Calculations on orthorhombic TiRu₂IrAl₂ intermetallic (space group Cmmm) with optB86b-vdW yield a unit cell volume (Z = 2) of 165.3 Å³.
With r2SCAN+rVV10, we obtain for monoclinic Y₂TeS₂ (space group C2/c) a volume of the conventional unit cell (Z = 4) of 562.6 Å³.
With PET-OMat-S (machine-learned potential), we obtain for triclinic ZnAlGaSeTe₃ (space group P1) a cell volume of 210.3 Å³ and a number of formula units Z of 1.
With r2SCAN, we obtain for trigonal NiCuAl intermetallic (space group P3m1) a unit cell volume of 70.20 Å³, a number of formula units Z of 2 and a volume per atom of 11.70 Å³.
With r2SCAN, we obtain for Ti8Cr (space group I4/mmm) a cell volume of 297.8 Å³ and a number of formula units Z of 2.
Calculations on BC35N2 (space group Cm) with r2SCAN+rVV10 yield a volume of the conventional unit cell of 656.6 Å³ and a number of formula units Z of 2.
Calculations on orthorhombic thallium chromium neptunium oxide (Tl₂CrNpO₈) (space group Cmmm) with r2SCAN yield a volume of the conventional unit cell of 316.1 Å³ and a number of atoms in the cell of 24.
With PBE, we obtain for Rb2TaCl6 (space group Fm-3m) a unit cell volume of 1097 Å³ and a number of formula units Z of 4.
Calculations on cubic Zn₄SO₃ (space group P4̄3m) with LDA yield a cell volume of 104.4 Å³ and a number of formula units Z of 1.
Calculations on orthorhombic Ca₃SiO (space group Imma) with PBEsol yield a unit cell volume of 406.4 Å³ and a number of atoms in the cell of 20.
Calculations on orthorhombic Sr₄Cu₃NiGe₂Si₂ (space group Fmm2) with optPBE-vdW yield a conventional cell volume (Z = 4) of 1072 Å³ and a volume per atom of 22.34 Å³.
With r2SCAN, we obtain for orthorhombic EuPdAl₄ intermetallic (space group Cmcm) a unit cell volume of 453.4 Å³ and a number of formula units Z of 4.
With r2SCAN, we obtain for cubic ScPtCuSn intermetallic (space group F4̄3m) a conventional cell volume of 272.4 Å³ and a number of formula units Z of 4.
Calculations on cubic calcium indium nitride (Ca₃InN) (space group Pm3̄m) with r2SCAN+rVV10 yield a cell volume (Z = 1) of 118.2 Å³.
Calculations on orthorhombic TaWNb₄ intermetallic (space group Cmmm) with PBEsol yield a volume of the conventional unit cell of 205.9 Å³, a number of atoms in the cell of 12 and a volume per atom of 17.16 Å³.
With LDA, we obtain for tetragonal CoAgAl₂ intermetallic (space group P4/mmm) a unit cell volume (4 atoms) of 52.86 Å³.
With vdW-DF-cx, we obtain for tetragonal GeSeS (space group P4̄m2) a cell volume of 146.0 Å³, a number of atoms in the cell of 6 and a volume per atom of 24.33 Å³.
With r2SCAN+rVV10, we obtain for orthorhombic scandium rhodium carbide (Sc₃RhC₄) (space group Immm) a unit cell volume (16 atoms) of 184.0 Å³.
Calculations on hexagonal NbAuGa intermetallic (space group P6̄m2) with PET-MAD-S 1.6 (machine-learned potential) yield a unit-cell volume of 50.27 Å³ and a number of formula units Z of 1.
Calculations on monoclinic copper manganese oxide (Cu₁₁Mn₁₃O₃₂) (space group C2/m) with r2SCAN+U yield a unit cell volume of 1155 Å³ and a number of formula units Z of 2.
With r2SCAN, we obtain for Hf4Tl3C2 (space group P-6m2) a cell volume V of 170.2 Å³ and a number of formula units Z of 1.
Calculations on monoclinic CaSb₂ (calcium diantimonide) (space group P2₁/m) with r2SCAN+rVV10 yield a unit-cell volume of 172.1 Å³ and a number of atoms in the cell of 6.
With PBEsol, we obtain for tetragonal Sc₄P₃Se (space group I4/mmm) a volume of the unit cell of 295.0 Å³ and a number of atoms in the cell of 16.
Calculations on orthorhombic lithium copper sulfide (LiCuS) (space group Cmcm) with PBEsol yield a volume of the conventional unit cell of 172.0 Å³ and a number of formula units Z of 4.
With PET-OMat-S (machine-learned potential), we obtain for tetragonal ScPd₂Cu intermetallic (space group P4/mmm) a volume of the conventional unit cell of 61.43 Å³ and a number of atoms in the cell of 4.
Calculations on tetragonal Cs₂PtCl₄ (cesium tetrachloroplatinate) (space group P4/mmm) with r2SCAN+rVV10 yield a unit cell volume of 248.8 Å³ and a number of atoms in the cell of 7.
With PBE, we obtain for monoclinic Ta₃NbGe₂Se₂ (space group C2) a volume of the conventional unit cell of 284.0 Å³ and a number of atoms in the cell of 16.
Calculations on monoclinic hafnium tungsten molybdenum telluride (HfWMo₂Te₈) (space group C2) with vdW-DF yield a unit cell volume of 719.5 Å³, a number of formula units Z of 2 and a volume per atom of 29.98 Å³.
Calculations on La2Zn3P4 (space group P21/m) with r2SCAN+rVV10 yield a unit cell volume (Z = 2) of 382.9 Å³ and a volume per atom of 21.27 Å³.
Calculations on orthorhombic Ca₃PClIBr (space group Pmmm) with PET-OMAD-S (machine-learned potential) yield a unit-cell volume (7 atoms) of 200.5 Å³.
Calculations on Fe6PtInN (space group I-4m2) with r2SCAN yield a unit cell volume (Z = 2) of 227.2 Å³.
Calculations on rhombohedral Sr₆CaSn(BO₃)₆ (space group R3̄) with r2SCANh yield a cell volume (hexagonal axes, 96 atoms) of 1201 Å³.